Computed values

formula	space group	method	result
Ir2ZrAl	I4/mmm	r2SCAN meta-GGA	field gradient Vzz (Zr) -0.34 ×10²¹ V/m²; field gradient's asymmetry (Zr) 0.00; quadrupole coupling size (Zr) 1.46 MHz; highest NQR line (Zr) 0.437 MHz; field gradient Vzz (Al) 0.44 ×10²¹ V/m²; field gradient's asymmetry (Al) 0.00
Tl$_2$B$_2$S$_5$	Cmcm	r2SCAN+rVV10	field gradient Vzz (Tl) 3.63 ×10²¹ V/m²; field gradient's asymmetry (Tl) 0.07; field gradient Vzz (B) 2.16 ×10²¹ V/m²; field gradient's asymmetry (B) 0.44; quadrupole coupling size (B) 2.12 MHz; highest NQR line (B) 1.10 MHz
Sc$_2$Pt$_3$Si$_2$ (scandium platinum silicide)	Pbam	r2SCAN meta-GGA	field gradient Vzz (Sc) -1.70 ×10²¹ V/m²; field gradient's asymmetry (Sc) 0.64; quadrupole coupling size (Sc) 9.04 MHz; highest NQR line (Sc) 1.85 MHz; field gradient Vzz (Si) 2.13 ×10²¹ V/m²
Cs$_2$PaSeI$_5$	I4mm	r2SCAN+rVV10	field gradient Vzz (Cs) -1.07 ×10²¹ V/m²; field gradient's asymmetry (Cs) 0.23; quadrupole coupling size (Cs) 0.089 MHz; highest NQR line (Cs) 0.019 MHz; field gradient Vzz (Pa) -13.1 ×10²¹ V/m²; field gradient's asymmetry (Pa) 0.00
Sc$_6$P$_3$TeS$_2$	C2/m	r2SCAN meta-GGA	field gradient Vzz (Te) -1.60 ×10²¹ V/m²; field gradient's asymmetry (Te) 0.21; field gradient Vzz (S) -0.62 ×10²¹ V/m²; field gradient's asymmetry (S) 0.65; quadrupole coupling size (S) 1.03 MHz; highest NQR line (S) 0.551 MHz
Sc5ZrNi6	Cmmm	r2SCAN meta-GGA	field gradient Vzz (Zr) -0.43 ×10²¹ V/m²; field gradient's asymmetry (Zr) 0.72; quadrupole coupling size (Zr) 1.83 MHz; highest NQR line (Zr) 0.507 MHz
VMnIrGa intermetallic	I$\bar{4}$m2	r2SCAN meta-GGA	field gradient Vzz (Ga) 1.18 ×10²¹ V/m²; field gradient's asymmetry (Ga) 0.00; quadrupole coupling size (Ga) 4.88 MHz; highest NQR line (Ga) 2.44 MHz
Y$_3$CrAl$_3$Sn$_2$ intermetallic	P$\bar{6}$2m	r2SCAN meta-GGA	field gradient Vzz (Al) -2.43 ×10²¹ V/m²; field gradient's asymmetry (Al) 0.05; quadrupole coupling size (Al) 8.60 MHz; highest NQR line (Al) 2.58 MHz; field gradient Vzz (Sn) -12.7 ×10²¹ V/m²; field gradient's asymmetry (Sn) 0.00
In$_5$Ga$_2$Sn$_5$ intermetallic	C2/m	r2SCAN meta-GGA	field gradient Vzz (Ga) 2.38 ×10²¹ V/m²; field gradient's asymmetry (Ga) 0.04; quadrupole coupling size (Ga) 9.83 MHz; highest NQR line (Ga) 4.92 MHz
C$_{13}$H$_{11}$N$_3$OS	P$\bar{1}$	r2SCAN+rVV10	field gradient Vzz (O) 13.9 ×10²¹ V/m²; field gradient's asymmetry (O) 0.08; quadrupole coupling size (O) 8.59 MHz; highest NQR line (O) 2.57 MHz; field gradient Vzz (S) 22.0 ×10²¹ V/m²; field gradient's asymmetry (S) 0.43
CuCd$_2$V$_2$O$_8$ (copper cadmium vanadium oxide)	P$\bar{1}$	r2SCAN+U	field gradient Vzz (V) 1.65 ×10²¹ V/m²; field gradient's asymmetry (V) 0.55; quadrupole coupling size (V) 2.07 MHz; highest NQR line (V) 0.430 MHz
Fe$_2$Rh$_5$Ir intermetallic	I4/mmm	r2SCAN meta-GGA	field gradient Vzz (Fe) -1.47 ×10²¹ V/m²; field gradient's asymmetry (Fe) 0.65
Zr$_2$CoRu intermetallic	P4/mmm	r2SCAN meta-GGA	field gradient Vzz (Zr) 0.33 ×10²¹ V/m²; field gradient's asymmetry (Zr) 0.00; quadrupole coupling size (Zr) 1.41 MHz; highest NQR line (Zr) 0.423 MHz; field gradient Vzz (Co) 0.63 ×10²¹ V/m²; field gradient's asymmetry (Co) 0.00
SrAg$_2$SnSe$_2$S$_2$	C2	r2SCAN+rVV10	field gradient Vzz (Se) 25.7 ×10²¹ V/m²; field gradient's asymmetry (Se) 0.64; field gradient Vzz (S) 11.1 ×10²¹ V/m²; field gradient's asymmetry (S) 0.66; quadrupole coupling size (S) 18.7 MHz; highest NQR line (S) 9.99 MHz
MnRh$_6$Zn intermetallic	P4/mmm	r2SCAN meta-GGA	field gradient Vzz (Mn) -0.04 ×10²¹ V/m²; field gradient Vzz (Zn) 0.28 ×10²¹ V/m²; field gradient's asymmetry (Zn) 0.00; quadrupole coupling size (Zn) 0.836 MHz; highest NQR line (Zn) 0.251 MHz
MgPd$_2$Al$_3$ intermetallic	P6/mmm	r2SCAN meta-GGA	field gradient Vzz (Pd) 3.82 ×10²¹ V/m²; field gradient's asymmetry (Pd) 0.69; quadrupole coupling size (Pd) 60.9 MHz; highest NQR line (Pd) 17.0 MHz
K$_2$LiUSe$_4$ (potassium lithium uranium selenide)	P2/m	r2SCAN+rVV10	field gradient Vzz (Li) 0.02 ×10²¹ V/m²; field gradient's asymmetry (Li) 0.49; quadrupole coupling size (Li) 0.020 MHz; highest NQR line (Li) 0.010 MHz
BaIrSi$_2$ (barium iridium silicide)	R$\bar{3}$m	r2SCAN meta-GGA	field gradient Vzz (Ba) -5.84 ×10²¹ V/m²; field gradient's asymmetry (Ba) 0.00; quadrupole coupling size (Ba) 33.3 MHz; highest NQR line (Ba) 16.7 MHz; field gradient Vzz (Si) 2.69 ×10²¹ V/m²; field gradient's asymmetry (Si) 0.00
Ba$_2$Lu(BO$_3$)$_2$Cl	P2$_1$/m	r2SCAN meta-GGA	field gradient Vzz (Lu) 6.76 ×10²¹ V/m²; field gradient's asymmetry (Lu) 0.11; quadrupole coupling size (Lu) 570 MHz; highest NQR line (Lu) 122 MHz; field gradient Vzz (Cl) -1.30 ×10²¹ V/m²; field gradient's asymmetry (Cl) 0.79
Nd3Co11B4	P6/mmm	r2SCAN meta-GGA	field gradient Vzz (B) -0.14 ×10²¹ V/m²; field gradient's asymmetry (B) 0.00; quadrupole coupling size (B) 0.142 MHz; highest NQR line (B) 0.071 MHz
KTlMnCl4	P21/m	r2SCAN+U+rVV10	field gradient Vzz (K) -1.02 ×10²¹ V/m²; field gradient's asymmetry (K) 0.76; quadrupole coupling size (K) 1.48 MHz; highest NQR line (K) 0.811 MHz; field gradient Vzz (Tl) -3.83 ×10²¹ V/m²; field gradient's asymmetry (Tl) 0.79
NH$_4$I	P4/nmm	r2SCAN+rVV10	field gradient Vzz (N) -0.01 ×10²¹ V/m²; field gradient's asymmetry (N) 0.00; quadrupole coupling size (N) 0.0049 MHz; highest NQR line (N) 0.0036 MHz; field gradient Vzz (H) 2.87 ×10²¹ V/m²; field gradient's asymmetry (H) 0.00
Y$_3$CrAl$_3$Ge$_2$ (yttrium chromium aluminum germanide)	P$\bar{6}$2m	r2SCAN meta-GGA	field gradient Vzz (Y) -2.08 ×10²¹ V/m²; field gradient's asymmetry (Y) 0.76; field gradient Vzz (Cr) -2.32 ×10²¹ V/m²; field gradient's asymmetry (Cr) 0.00; quadrupole coupling size (Cr) 8.41 MHz; highest NQR line (Cr) 4.21 MHz
CaAgScTe3	Cmcm	r2SCAN+rVV10	field gradient Vzz (Ag) 2.78 ×10²¹ V/m²; field gradient's asymmetry (Ag) 0.13; field gradient Vzz (Ca) -1.01 ×10²¹ V/m²; field gradient's asymmetry (Ca) 0.50; quadrupole coupling size (Ca) 1.00 MHz; highest NQR line (Ca) 0.209 MHz